First-principles data

Calculations on SrMoO₃ [P4/mmm, no. 123] with r²SCAN+U yield an elastic stiffness C11 of 322 GPa, an elastic stiffness C12 of 105 GPa, an elastic stiffness C13 of 90.9 GPa, an elastic stiffness C33 of 441 GPa, an elastic stiffness C44 of 70.5 GPa and an elastic stiffness C66 of 67.0 GPa. Calculations on Bi2Te3 [R3m] with r²SCAN+rVV10 yield an elastic stiffness C11 of 58.4 GPa, an elastic stiffness C12 of 21.7 GPa, an elastic stiffness C13 of 17.3 GPa, an elastic stiffness C33 of 36.7 GPa, an elastic stiffness C44 of 14.9 GPa and an elastic stiffness C14 of 3.4 GPa.